DFT results

AlHg2CuTe4 [Pmn2_1, #31], mobile holes (h⁺) | r2SCAN + SOC (remark: The undoped crystal's own electrons and holes change the coefficient by 10 μV/K or more up to 10¹⁸ per cm³ at 600 K and up to 10¹⁹ at 900 K, and the second set's often at heavier doping and lower temperature too. Those values, of which some even have their sign reversed, hang on the gap, and on giving electrons and holes the same relaxation time. r2SCAN usually makes a gap too narrow. HSE06 gives these bands a gap of 0.80 eV) | Seebeck coefficient at 300 K (doping 1e+20 per cm³): 107 μV/K | Seebeck coefficient at 300 K (doping 1e+21 per cm³): 26 μV/K
open-framework elemental silicon (Si24), mobile holes (h⁺) | r2SCAN + SOC (remark: The undoped crystal's own electrons and holes change the coefficient by 10 μV/K or more up to 10¹⁹ per cm³ at 900 K, and the second set's often at heavier doping and lower temperature too. Those values hang on the gap, and on giving electrons and holes the same relaxation time. r2SCAN usually makes a gap too narrow. HSE06 gives these bands a gap of 1.03 eV) | Seebeck coefficient at 300 K (doping 1e+18 per cm³): 398 μV/K | Seebeck coefficient at 300 K (doping 1e+19 per cm³): 208 μV/K | Seebeck coefficient at 300 K (doping 1e+20 per cm³): 65 μV/K
KMgP3O9 [P-6c2], holes | HSE06 + SOC | Seebeck coefficient at 300 K (doping 1e+18 per cm³): 705 μV/K | Seebeck coefficient at 300 K (doping 1e+19 per cm³): 506 μV/K | Seebeck coefficient at 300 K (doping 1e+20 per cm³): 308 μV/K | Seebeck coefficient at 300 K (doping 1e+21 per cm³): 114 μV/K
LiBa2AlS4 [P21/m], holes | r2SCAN + SOC | Seebeck coefficient at 300 K (doping 1e+18 per cm³): 570 μV/K | Seebeck coefficient at 300 K (doping 1e+19 per cm³): 373 μV/K | Seebeck coefficient at 300 K (doping 1e+20 per cm³): 188 μV/K | Seebeck coefficient at 300 K (doping 1e+21 per cm³): 46 μV/K
ZnMgSeS [R3m, #160], conduction-band electrons | r2SCAN + SOC | Seebeck coefficient at 300 K (doping 1e+18 per cm³): -277 μV/K | Seebeck coefficient at 300 K (doping 1e+19 per cm³): -109 μV/K | Seebeck coefficient at 300 K (doping 1e+20 per cm³): -28 μV/K
Ca2Sb [I4/mmm, #139], conduction-band electrons | r2SCAN + SOC (remark: The undoped crystal's own electrons and holes change the coefficient by 10 μV/K or more up to 10¹⁹ per cm³ at 300 K, up to 10²⁰ at 600 K and up to 10²⁰ at 900 K, and the second set's often at heavier doping and lower temperature too. Those values hang on the gap, and on giving electrons and holes the same relaxation time. r2SCAN usually makes a gap too narrow. HSE06 gives these bands a gap of 0.43 eV) | Seebeck coefficient at 300 K (doping 1e+18 per cm³): -68 μV/K | Seebeck coefficient at 300 K (doping 1e+19 per cm³): -123 μV/K | Seebeck coefficient at 300 K (doping 1e+20 per cm³): -136 μV/K | Seebeck coefficient at 300 K (doping 1e+21 per cm³): -25 μV/K
tarbuttite (zinc hydroxide phosphate), conduction-band electrons | HSE06 + SOC | Seebeck coefficient at 300 K (doping 1e+18 per cm³): -385 μV/K | Seebeck coefficient at 300 K (doping 1e+19 per cm³): -196 μV/K | Seebeck coefficient at 300 K (doping 1e+20 per cm³): -60 μV/K
Zr3Ba4O10 [I4/mmm, #139], mobile holes (h⁺) | r2SCAN + SOC | Seebeck coefficient at 300 K (doping 1e+18 per cm³): 748 μV/K | Seebeck coefficient at 300 K (doping 1e+19 per cm³): 550 μV/K | Seebeck coefficient at 300 K (doping 1e+20 per cm³): 352 μV/K | Seebeck coefficient at 300 K (doping 1e+21 per cm³): 161 μV/K
In4ZnP4S [R3m, #160], conduction-band electrons | HSE06 + SOC | Seebeck coefficient at 300 K (doping 1e+18 per cm³): -223 μV/K | Seebeck coefficient at 300 K (doping 1e+19 per cm³): -76 μV/K | Seebeck coefficient at 300 K (doping 1e+20 per cm³): -21 μV/K
Ta2Rh2GaSb [I-42d], electrons | HSE06 + SOC | Seebeck coefficient at 300 K (doping 1e+18 per cm³): -439 μV/K | Seebeck coefficient at 300 K (doping 1e+19 per cm³): -253 μV/K | Seebeck coefficient at 300 K (doping 1e+20 per cm³): -104 μV/K | Seebeck coefficient at 300 K (doping 1e+21 per cm³): -24 μV/K
lanthanum zirconium oxide [C2/m, #12], conduction-band electrons | r2SCAN + SOC | Seebeck coefficient at 300 K (doping 1e+18 per cm³): -416 μV/K | Seebeck coefficient at 300 K (doping 1e+19 per cm³): -224 μV/K | Seebeck coefficient at 300 K (doping 1e+20 per cm³): -74 μV/K
CdAuSb [F-43m, #216], conduction-band electrons | HSE06 + SOC | Seebeck coefficient at 300 K (doping 1e+18 per cm³): 4 μV/K | Seebeck coefficient at 300 K (doping 1e+19 per cm³): 4 μV/K | Seebeck coefficient at 300 K (doping 1e+20 per cm³): 4 μV/K | Seebeck coefficient at 300 K (doping 1e+21 per cm³): 2 μV/K
barium diuranate [I4_1/amd, #141], conduction-band electrons | r2SCAN + SOC (remark: The electrons are so heavy that they may hop rather than move in bands, which the calculation assumes) | Seebeck coefficient at 300 K (doping 1e+18 per cm³): -758 μV/K | Seebeck coefficient at 300 K (doping 1e+19 per cm³): -560 μV/K | Seebeck coefficient at 300 K (doping 1e+20 per cm³): -364 μV/K | Seebeck coefficient at 300 K (doping 1e+21 per cm³): -181 μV/K
ZnCdMg6O8 [P4/mmm, #123], conduction-band electrons | HSE06 + SOC | Seebeck coefficient at 300 K (doping 1e+18 per cm³): -353 μV/K | Seebeck coefficient at 300 K (doping 1e+19 per cm³): -169 μV/K | Seebeck coefficient at 300 K (doping 1e+20 per cm³): -47 μV/K
Zn3Ta2O8 [C2/c], electrons | HSE06 + SOC | Seebeck coefficient at 300 K (doping 1e+18 per cm³): -478 μV/K | Seebeck coefficient at 300 K (doping 1e+19 per cm³): -284 μV/K | Seebeck coefficient at 300 K (doping 1e+20 per cm³): -121 μV/K | Seebeck coefficient at 300 K (doping 1e+21 per cm³): -64 μV/K
vanadyl arsenate [Pnma, #62], conduction-band electrons | r2SCAN + SOC (remark: The electrons are so heavy that they may hop rather than move in bands, which the calculation assumes) | Seebeck coefficient at 300 K (doping 1e+18 per cm³): -726 μV/K | Seebeck coefficient at 300 K (doping 1e+19 per cm³): -528 μV/K | Seebeck coefficient at 300 K (doping 1e+20 per cm³): -330 μV/K | Seebeck coefficient at 300 K (doping 1e+21 per cm³): -134 μV/K